Computed values

wurtzite-stannite Cu2GeMnS4 | r2SCAN | unit-cell volume: 304.2 Å³ | number of formula units Z: 2 | volume per atom: 19.01 Å³
As2KLaLi2 (C2/m) | r2SCAN | unit-cell volume (12 atoms): 297.1 Å³
Mo5N19Ti15 (P4/m) | r2SCAN | unit-cell volume: 381.0 Å³ | number of formula units Z: 1
Ca2Mg2P3 (C2/m) | r2SCAN | unit-cell volume (28 atoms): 608.2 Å³
B4IrW (P-6m2) | r2SCAN | unit-cell volume: 56.22 Å³ | number of atoms in the cell: 6 | volume per atom: 9.370 Å³
Cu3O6V (P-1) | HSE06 | unit-cell volume: 228.6 Å³ | number of atoms in the cell: 20 | volume per atom: 11.43 Å³
O8PuRbS2 (P2/c) | r2SCAN | unit-cell volume (24 atoms): 371.8 Å³
simple cubic Sb | rSCAN | unit-cell volume: 29.58 Å³ | number of atoms in the cell: 1
MnRhO2(SeO3) (P-1) | r2SCAN+U+rVV10 | unit-cell volume: 210.2 Å³ | number of formula units Z: 2
NaAuC2 (P4/mmm) | HSEsol | unit-cell volume (4 atoms): 71.83 Å³
CdHgMgS4Zn (Cm) | BEEF-vdW | unit-cell volume (16 atoms): 389.0 Å³ | volume per atom: 24.31 Å³
AlGa2Sb3 (P3m1) | r2SCAN | unit-cell volume (6 atoms): 174.7 Å³
GeIn2Na2Se6 (Cc) | vdW-DF2 | unit-cell volume: 1397 Å³ | number of formula units Z: 4 | volume per atom: 31.75 Å³
B2 ScPt (Pm-3m) | revTPSS | unit-cell volume (2 atoms): 34.92 Å³
GeSi2O6 (C2) | PBE | unit-cell volume: 246.8 Å³ | number of atoms in the cell: 18 | volume per atom: 13.71 Å³
wurtzite BP (P63mc) | PET-OMat-S (machine-learned potential) | unit-cell volume: 47.09 Å³ | number of atoms in the cell: 4